HSE06 gives CuCd2AlTe4 (I-42m) a volume of the conventional unit cell (Z = 2) of 501.4 Å³ and a volume per atom of 31.34 Å³.
SCAN gives orthorhombic SmAlO3 a volume of the unit cell of 207.4 Å³, a number of atoms in the cell of 20 and a volume per atom of 10.37 Å³.
r2SCAN predicts that Na3MoO4F (Pnma) has a unit cell volume of 531.0 Å³, a number of atoms in the cell of 36 and a volume per atom of 14.75 Å³.
PBEsol predicts that CdZn2 (P6/mmm) has a unit cell volume (Z = 1) of 50.46 Å³.